Simulation summary

Within DFT (PBEsol), W7Ge (Pm-3) is found to have a ν (Hill average) of 0.320, a v$_{L}$ (polycrystal) of 5.035 km/s, an isotropic aggregate V$_{S}$ of 2.589 km/s and an elastic Debye temperature θ$_{D}$ of 345.3 K.
cubic Sn$_{6}$SiO$_{8}$ (F$\bar{4}$3m, No. 216) was studied in DFT (PBEsol), where its ν (Hill average) equals 0.285, its v$_{L}$ (polycrystal) equals 3.655 km/s, its isotropic aggregate V$_{S}$ equals 2.005 km/s and its elastic Debye temperature θ$_{D}$ equals 253.2 K.